* KMnF6 in P-1: r2SCAN+U E_form -2.4 eV atom⁻¹